cubic hafnium pyrovanadate (Pa3̄, No. 205), native O interstitial
functional: HSE06
charge-state transition level (1+/2+) referenced to the VBM: 0.59 eV
charge-state transition level (1+/2+) under the CBM: 3.56 eV
charge-state transition level (0/1+) referenced to the VBM: 1.62 eV
charge-state transition level (0/1+) under the CBM: 2.53 eV
charge-state transition level (2−/0) referenced to the VBM: 2.49 eV
charge-state transition level (2−/0) under the CBM: 1.65 eV